## ZrTeSe (P3m1)
optB86b-vdW results
barrier to sliding: 1.00 meV/Å²